formula & symmetry & case & method & remark & result \\
\hline
tetragonal TaWCo$_4$Al$_2$ & P4/mmm & - & WC & - & calculated energy gap 0.0 eV \\
monoclinic YInI$_4$ & C2/m & - & rVV10 & - & minimum optical phonon frequency ω$_{min}$ at the Γ point (imaginary modes negative) 28.72 cm-1 \\
triclinic Fe$_4$Ni$_7$Rh & P-1 & - & r2SCAN & - & net spin moment 1.5 μ_B/atom \\
tetragonal Ba$_2$VO$_4$(001) surface & I4/mmm & BaO termination above VO$_2$ & r2SCAN+U & - & outward displacement of the outermost Ba atoms relative to the slab centre -0.02 angstrom; outward displacement of the outermost O atoms relative to the slab centre -0.03 angstrom \\
orthorhombic TlAgCd$_2$Te$_4$ & Pmn2$_1$ & temperature: 300, bands: hse06, carriers: electrons, doping: 19 & AMSET without the carriers' screening of phonons (r2SCAN's bands fitted to HSE06's, with spin-orbit coupling) & - & n-type Seebeck coefficient S (10¹⁹ cm⁻³, 300 K, AMSET) -60 μV/K; n-type PF_max at 300 K calculated with AMSET 3.8 μW/(cm K²); (S²σ)_max along the best-performing axis (n-type, T = 300 K, AMSET) 4.2 μW/(cm K²); n-type power factor anisotropy at 300 K (AMSET, best-axis peak over worst-axis value at the same doping) 1.2; peak dimensionless figure of merit for electron carriers at 300 K with an assumed phonon thermal conductivity κ$_{ph}$ 0.11 \\
orthorhombic Sc$_5$Pd$_6$Cu & Immm & - & r2SCAN & - & Cu-site V$_{zz}$ 1.11 ×10²¹ V/m²; η$_Q$(Cu) 0.84; Cu quadrupolar coupling constant C$_Q$ (absolute value) 5.88 MHz; maximum copper nuclear quadrupole resonance (NQR) frequency 3.27 MHz \\
monoclinic Bi$_2$Ge$_3$S$_6$ & C2/m & holes & r2SCAN with spin–orbit coupling & The undoped crystal's own electrons and holes change the coefficient by 10 μV/K or more up to 10¹⁸ per cm³ at 300 K, up to 10¹⁹ at 600 K and up to 10²⁰ at 900 K, and the second set's often at heavier doping and lower temperature too. Those values, of which some even have their sign reversed, hang on the gap, and on giving electrons and holes the same relaxation time. r2SCAN usually makes a gap too narrow. HSE06 gives these bands a gap of 0.38 eV & thermoelectric power (TEP) at 600 K with doping of 1e+19 per cubic centimetre 130 μV/K; thermoelectric power (TEP) at 600 K with doping of 1e+20 per cubic centimetre 190 μV/K; thermoelectric power (TEP) at 600 K with doping of 1e+21 per cubic centimetre 51 μV/K \\
monoclinic Hf$_4$ZrSTe$_9$ & Cm & - & vdW-DF3-opt2 & doubtful: it includes the strain energy of another functional's geometry & formation energy -0.9 eV per atom \\
Cu2Pd3Te4 & P1 & - & r2SCAN+rVV10 & - & average volume per atom 22 A^3/atom \\
hexagonal K$_6$MgO$_4$(10-10) surface & P6$_3$mc & K termination above 2 K & r2SCAN & The ionisation energy lies outside the usual range, so it may be wrong & half the trace of the surface stress tensor (tensile positive) 0.2 N/m \\
BeAl3 & Pm-3m & (210) surface & PBEsol & - & E$_{vac}$ − E$_F$ 4.3 eV \\
β-tellurium dioxide & - & Sn$_{Te}$ & r2SCAN+rVV10 with HSE06 band edges & further charges may be stable & E(2−/0) - E$_{VBM}$ 2.31 eV; E$_{CBM}$ - E(2−/0) 0.99 eV \\
orthorhombic ThTc$_4$Ge$_2$ & Cmmm & - & r2SCAN & - & Th-6d N(E$_F$) per eV per Th atom 0.22; Th-5f N(E$_F$) per eV per Th atom 0.19; Tc-4d N(E$_F$) per eV per Tc atom 0.66; Ge-4s N(E$_F$) per eV per Ge atom 0.013; Ge-4p N(E$_F$) per eV per Ge atom 0.11 \\
hexagonal Y$_2$Fe$_3$Rh & P6$_3$/mmc & - & r2SCAN & - & average atomic basin volume of yttrium from Bader analysis 15.2 Å3; average atomic basin volume of iron from Bader analysis 16.7 Å3; average atomic basin volume of rhodium from Bader analysis 22.8 Å3 \\
rhombohedral Pd$_4$Ga$_3$Ge & R3 & - & r2SCAN & - & λ × mean-squared phonon energy from r2SCAN (SOC correction included, if any) 56 meV²; ω$_{log}$ (r2SCAN, with any SOC correction) 13.2 meV \\
B2 TmAu & - & - & r2SCAN & metallic, and in good metals electrons carry most of the heat & ratio of bulk modulus to shear modulus 2.72; longitudinal speed of sound 3.34 km/s; sound velocity v$_T$ (shear mode) 1.66 km/s; Debye sound velocity v$_D$ 1.87 km/s; θ$_D$ 199 K; minimum lattice thermal conductivity κ$_{min}$ 0.48 W/(m·K) \\
Ba4Te3O & Pm-3m & - & HSE06 & without LO-TO splitting & highest phonon wavenumber at q = 0 (without LO–TO splitting) 129 cm-1 \\
monoclinic TlCeI$_4$ & C2/m & - & r2SCAN+rVV10 & - & average volume per atom 45 A^3/atom \\
orthorhombic Nb$_5$Ru$_6$Zn & Cmmm & - & r2SCAN & - & DOS at E$_F$ 0.86 per eV per atom \\
cubic cobalt monosilicide (100)/tetragonal InGaAs$_2$(100) [zincblende (110)] junction & - & - & r2SCAN+rVV10 & - & shortest interatomic distance across the interface 2.34 angstrom; interface dipole barrier 0.0467 eV \\
trigonal Mn$_2$Ni$_3$Ga & P-3m1 & - & r2SCAN & - & imaginary part of the interband dielectric function at 0.5 eV 44; imaginary part of the interband dielectric function at 0.75 eV 27; imaginary part of the interband dielectric function at 1 eV 9.5; imaginary part of the interband dielectric function at 1.25 eV 9.5; imaginary part of the interband dielectric function at 1.5 eV 11; imaginary part of the interband dielectric function at 2 eV 13 \\
trigonal ScAl$_{13}$N$_{14}$ & P3 & - & r2SCAN & - & electronic part of the relative permittivity (ε$_{el}$) 4.38; lowest optical phonon frequency at Γ 219 cm-1; maximum phonon frequency ω$_{max}$ at Γ (with NAC) 908 cm-1; mean infrared-active phonon frequency 617 cm-1 \\
Mn3Fe3Sc4Ga2O18 & Cm & - & r2SCAN+U & - & theoretical density 4.79 g/cm³ \\
triclinic CsOsHCl$_6$ & P-1 & - & r2SCAN+rVV10 & - & CBM effective mass 11.00 m_e \\